DFT results

Within hybrid DFT (HSE06), tetragonal FO2Ta (space group No. 123) is found to have a calculated smallest direct gap of 4.08 eV. Experiment gives FO2Ta (Pm-3m) an optical gap of 4.1 eV (powder, diffuse reflectance).

Ra2ScSbO6 (space group Fm-3m) was studied in hybrid DFT (HSE06), where its calculated smallest direct gap equals 5.06 eV.

Within r2SCAN+rVV10, LaBiO3 (space group Pnma) is found to have a calculated smallest direct gap of 1.71 eV.

Within hybrid DFT (HSE06), SrF2 (space group P4/nmm) is found to have a calculated smallest direct gap of 8.77 eV.

Rb2Ni3Se4 (space group Fddd) was studied in hybrid DFT (HSE06), where its calculated smallest direct gap equals 2.09 eV and its ρ equals 4.77 g/cm3.

cubic AgCs2F6Ga (space group No. 225) was studied in hybrid DFT (HSE06), where its calculated smallest direct gap equals 4.86 eV.

Within hybrid DFT (HSE06), Mn3FeGaS6 (space group P63) is found to have a calculated smallest direct gap of 2.08 eV and a ρ of 3.16 g/cm3.

Within hybrid DFT (HSE06), TlLuF6 (space group R-3) is found to have a calculated smallest direct gap of 6.29 eV.